Calculated properties

DFT-r2SCAN predicts that ScHf5N5 (space group #12) has a V/N of 13 Å^3/atom.